Computed values

- zircon (ZrSiO4), free carriers (electrons): PBEsol on HSE06 bands 300 K drift mobility 5.2 cm²/(V s), weighted mobility μ_w at 300 K 170 cm²/(V s), diffusion coefficient D at 300 K 0.13 cm²/s, momentum scattering time (300 K) 9.0 fs, acoustic-mode share of the electrical resistance to the nearest 5 per cent 5, conductivity mass (300 K) 3.1 m₀
- magnesium telluride (MgTe) (F-43m), hole transport: PBEsol on HSE06 bands + SOC 300 K drift mobility 36 cm²/(V s), weighted mobility μ_w at 300 K 64 cm²/(V s), diffusion coefficient D at 300 K 0.93 cm²/s, momentum scattering time (300 K) 19 fs, acoustic-mode share of the electrical resistance to the nearest 5 per cent 15, conductivity mass (300 K) 0.93 m₀
- chalcopyrite CuBS2, free carriers (electrons): PBEsol on HSE06 bands + SOC 300 K drift mobility 820 cm²/(V s), weighted mobility μ_w at 300 K 230 cm²/(V s), diffusion coefficient D at 300 K 21 cm²/s, momentum scattering time (300 K) 200 fs, acoustic-mode share of the electrical resistance to the nearest 5 per cent 30, conductivity mass (300 K) 0.43 m₀
- chalcopyrite silver aluminium diselenide, hole transport: PBEsol on HSE06 bands + SOC (remark: Along at least one direction, the mobility isn't converged) drift mobility along the a axis at 300 K 32 cm²/(V s), 300 K charge-carrier drift mobility parallel to the c-axis 52 cm²/(V s)
- magnesium germanium diphosphide (MgGeP2) (I-42d), hole transport: PBEsol on HSE06 bands + SOC 300 K drift mobility 330 cm²/(V s), weighted mobility μ_w at 300 K 94 cm²/(V s), diffusion coefficient D at 300 K 8.5 cm²/s, momentum scattering time (300 K) 88 fs, acoustic-mode share of the electrical resistance to the nearest 5 per cent 10, conductivity mass (300 K) 0.47 m₀